Simulation summary

Fe4MnPSe4 (P2/c)
functional: r2SCAN
unit-cell volume (Z = 2): 441.4 Å³

Mg2CdHgTe4 (Cm)
functional: PBEsol
unit-cell volume: 539.7 Å³
number of formula units Z: 2

beta-NiMn
functional: MEAM (force field)
unit-cell volume (Z = 1): 23.36 Å³

half-Heusler RhScTe
functional: r2SCAN+rVV10
unit-cell volume (Z = 4): 245.0 Å³